{"formula": "Pd2CsF5", "sg": "Imma, #74", "xc": "r²SCAN and HSE06", "electronic permittivity": 2.88, "ionic permittivity": 3.13, "refractive index": 1.70, "birefringence": 0.095, "reflectance below the gap": 0.067, "electronic polarisability [Å³ per formula unit]": 12.6}
{"formula": "TaTiCa2O6", "sg": "P21/m, #11", "xc": "r²SCAN+U and HSE06", "electronic permittivity": 4.44, "ionic permittivity": 22.2, "refractive index": 2.11, "birefringence": 0.060, "reflectance below the gap": 0.127, "electronic polarisability [Å³ per formula unit]": 15.2}
{"formula": "IrScO4", "sg": "P21/c, #14", "xc": "PBEsol+U", "electronic permittivity": 22.0, "ionic permittivity": 12.9, "refractive index": 4.70, "birefringence": 1.150, "reflectance below the gap": 0.421, "electronic polarisability [Å³ per formula unit]": 13.9}
{"formula": "MoVSr4O8", "sg": "C2/m, #12", "xc": "r²SCAN+U and HSE06", "electronic permittivity": 5.22, "ionic permittivity": 14.8, "refractive index": 2.28, "birefringence": 0.473, "reflectance below the gap": 0.153, "electronic polarisability [Å³ per formula unit]": 26.9}
{"formula": "tetradymite-type Bi2TeSe2", "xc": "r²SCAN and r²SCAN+rVV10", "electronic permittivity": 18.8, "ionic permittivity": 54.5, "refractive index": 4.34, "birefringence": 1.028, "reflectance below the gap": 0.391, "electronic polarisability [Å³ per formula unit]": 31.6}
{"formula": "K3SmAs2S8", "sg": "C2/c", "xc": "HSE", "electronic permittivity": 3.89, "refractive index": 1.97, "birefringence": 0.186, "reflectance below the gap": 0.107, "electronic polarisability [Å³ per formula unit]": 44.2}
{"formula": "Al2O3", "sg": "Pbcn, #60", "xc": "r²SCAN", "electronic permittivity": 3.18, "ionic permittivity": 8.43, "refractive index": 1.78, "birefringence": 0.003, "reflectance below the gap": 0.079, "electronic polarisability [Å³ per formula unit]": 4.18, "measured": "Al2O3 (phase not stated): electronic permittivity = 3.1 (from n squared), size of the birefringence = 0.008; Al2O3 (sapphire, R-3c): refractive index = 1.768 (single crystal, at 587.6 nm)"}
{"formula": "K2ZnCr4O14·2H2O", "sg": "P-1, #2", "xc": "r²SCAN", "electronic permittivity": 3.00, "ionic permittivity": 3.54, "refractive index": 1.73, "birefringence": 0.166, "reflectance below the gap": 0.072, "electronic polarisability [Å³ per formula unit]": 34.6}
{"formula": "Al6Ca4O12Te", "sg": "I-43m, #217", "xc": "r²SCAN", "electronic permittivity": 2.88, "ionic permittivity": 5.60, "refractive index": 1.70, "birefringence": 0.000, "reflectance below the gap": 0.067, "electronic polarisability [Å³ per formula unit]": 35.4}
{"formula": "AlSiTe3", "sg": "P-31m", "xc": "HSE", "electronic permittivity": 9.16, "refractive index": 3.03, "birefringence": 0.784, "reflectance below the gap": 0.253, "electronic polarisability [Å³ per formula unit]": 25.5}
{"formula": "ZnCdS2", "sg": "Pmc21, #26", "xc": "r²SCAN", "electronic permittivity": 5.42, "ionic permittivity": 3.40, "refractive index": 2.33, "birefringence": 0.036, "reflectance below the gap": 0.159, "electronic polarisability [Å³ per formula unit]": 12.7}
{"formula": "NdY3S6", "sg": "P21/m", "xc": "HSE", "electronic permittivity": 5.96, "refractive index": 2.44, "birefringence": 0.042, "reflectance below the gap": 0.175, "electronic polarisability [Å³ per formula unit]": 35.4}
{"formula": "inverse trirutile WCr2O6", "xc": "PBEsol+U", "electronic permittivity": 6.90, "ionic permittivity": 11.0, "refractive index": 2.63, "birefringence": 0.127, "reflectance below the gap": 0.201, "electronic polarisability [Å³ per formula unit]": 14.7}
{"formula": "HoCrO3", "sg": "Pnma", "xc": "PBEsol+U", "electronic permittivity": 5.45, "lowest optical vibration at Γ [cm⁻¹]": 85, "highest vibration at Γ, with the longitudinal shift [cm⁻¹]": 704, "lowest polar vibration [cm⁻¹]": 120, "static birefringence": 0.26}
{"formula": "Rb(HF)(H2PO4)", "sg": "Pna21", "xc": "HSE", "electronic permittivity": 2.12, "refractive index": 1.45, "birefringence": 0.038, "reflectance below the gap": 0.034, "electronic polarisability [Å³ per formula unit]": 8.08}
{"formula": "MgV3O7", "sg": "Pnma", "xc": "r²SCAN+U and HSE06", "electronic permittivity": 3.65, "ionic permittivity": 6.10, "refractive index": 1.91, "birefringence": 0.064, "reflectance below the gap": 0.098, "electronic polarisability [Å³ per formula unit]": 14.7}